{"formula": "HgZnTe2", "sg": "P-4m2", "xc": "r2SCAN meta-GGA", "cell volume V (4 atoms) [Å³]": 127.5}
{"formula": "orthorhombic Rh2Al3In3", "sg": "Pmc2_1", "xc": "r2SCAN meta-GGA", "cell volume V (16 atoms) [Å³]": 292.9}
{"formula": "TaVNi2Al2", "sg": "P-4m2", "xc": "DFT-LDA", "cell volume V (Z = 1) [Å³]": 86.66}
{"formula": "tetragonal SrBeSbF", "sg": "P4/nmm", "xc": "r2SCAN meta-GGA", "cell volume V [Å³]": 160.6, "number of formula units Z": 2}
{"formula": "triclinic Hg6Ge3S11", "sg": "P1", "xc": "r2SCAN meta-GGA", "cell volume V (Z = 1) [Å³]": 508.2, "volume per atom [Å³]": 25.41}
{"formula": "tetragonal Y2Ir3AuSi4", "sg": "P-4m2", "xc": "r2SCAN meta-GGA", "cell volume V (10 atoms) [Å³]": 170.4}
{"formula": "Sc4FeZnAlGa", "sg": "R3m", "xc": "PET-OMat-S (machine-learned potential)", "cell volume V (hexagonal axes) [Å³]": 436.1, "number of formula units Z": 3, "volume per atom [Å³]": 18.17}
{"formula": "rhombohedral Nb2Mo3", "sg": "R-3m", "xc": "HSE03", "cell volume V (hexagonal axes, 15 atoms) [Å³]": 244.6, "volume per atom [Å³]": 16.31}
{"formula": "Zr2Ti2GeSi", "sg": "P4mm", "xc": "rVV10", "cell volume V [Å³]": 109.2, "number of atoms in the cell": 6, "volume per atom [Å³]": 18.20}
{"formula": "orthorhombic TiNb2Si6", "sg": "C222", "xc": "GGA-PBE", "cell volume V (18 atoms) [Å³]": 262.3, "volume per atom [Å³]": 14.57}
{"formula": "tetragonal Li2EuSiO4", "sg": "I-42m", "xc": "r2SCAN meta-GGA", "cell volume V (16 atoms) [Å³]": 176.8}
{"formula": "tetragonal VMo4Si3", "sg": "I4/mcm", "xc": "r2SCAN meta-GGA", "cell volume V (Z = 4) [Å³]": 444.2, "volume per atom [Å³]": 13.88}
{"formula": "tetragonal BaCaAsF", "sg": "P4/nmm", "xc": "r2SCAN meta-GGA", "cell volume V (Z = 2) [Å³]": 214.2}
{"formula": "rhombohedral Hg3Zn2Te5", "sg": "R3m", "xc": "PET-MAD-S 1.6 (machine-learned potential)", "cell volume V (hexagonal axes, 30 atoms) [Å³]": 979.6, "volume per atom [Å³]": 32.65}
{"formula": "cubic CoOsO4", "sg": "F-43m", "xc": "GGA-PBE", "cell volume V (Z = 4) [Å³]": 591.6}
{"formula": "orthorhombic CrOs3", "sg": "Pmmn", "xc": "HSE06 hybrid DFT", "cell volume V [Å³]": 105.7, "number of formula units Z": 2}
{"formula": "monoclinic Ba2NiB2O6", "sg": "C2/m", "xc": "GGA-PBEsol", "cell volume V (Z = 2) [Å³]": 267.0, "volume per atom [Å³]": 12.14}
{"formula": "K2SrMgCl6", "sg": "P21/c", "xc": "r²SCAN+rVV10", "cell volume V [Å³]": 543.6, "number of formula units Z": 2}
{"formula": "cubic Sr2AuP", "sg": "Fm-3m", "xc": "SOGGA11", "cell volume V (Z = 4) [Å³]": 450.7}
{"formula": "Al2GaPAs2", "sg": "Imm2", "xc": "PET-OMat-S (machine-learned potential)", "cell volume V (12 atoms) [Å³]": 271.8}
{"formula": "cinnabar mercuric telluride", "sg": "P3_121", "xc": "rev-vdW-DF2", "cell volume V (Z = 3) [Å³]": 187.7}
{"formula": "cubic CeSn3", "sg": "Pm-3m", "xc": "HSEsol", "cell volume V (Z = 1) [Å³]": 103.5}
{"formula": "orthorhombic RbAg2Hg2F7", "sg": "Immm", "xc": "r2SCAN meta-GGA", "cell volume V (Z = 2) [Å³]": 417.8, "volume per atom [Å³]": 17.41}
{"formula": "hexagonal LaPdIn", "sg": "P-62m", "xc": "r2SCAN meta-GGA", "cell volume V [Å³]": 217.9, "number of formula units Z": 3}
{"formula": "NiPdP4", "sg": "P21/c", "xc": "r2SCAN meta-GGA", "cell volume V [Å³]": 190.6, "number of atoms in the cell": 12, "volume per atom [Å³]": 15.88}
{"formula": "cubic ScPdNi4", "sg": "F-43m", "xc": "SCAN+rVV10", "cell volume V (24 atoms) [Å³]": 296.8, "volume per atom [Å³]": 12.37}
{"formula": "trigonal SrAl2Ge2", "sg": "P-3m1", "xc": "r2SCAN meta-GGA", "cell volume V [Å³]": 115.5, "number of formula units Z": 1, "volume per atom [Å³]": 23.11}
{"formula": "CsRbSr2Cl6", "sg": "Cmmm", "xc": "TPSS", "cell volume V [Å³]": 724.1, "number of atoms in the cell": 20, "volume per atom [Å³]": 36.21}
{"formula": "Pt2Ag3", "sg": "Immm", "xc": "HSE06 hybrid DFT", "cell volume V [Å³]": 164.5, "number of formula units Z": 2, "volume per atom [Å³]": 16.45}
{"formula": "orthorhombic CaMgF4", "sg": "Pmmn", "xc": "GGA-PBE", "cell volume V (Z = 2) [Å³]": 145.9, "volume per atom [Å³]": 12.16}
{"formula": "CoAl", "sg": "P213", "xc": "GGA-PBEsol", "cell volume V (8 atoms) [Å³]": 93.91, "volume per atom [Å³]": 11.74}
{"formula": "Ti4CN", "sg": "F222", "xc": "GFN1-xTB (tight binding)", "cell volume V (24 atoms) [Å³]": 300.0, "volume per atom [Å³]": 12.50}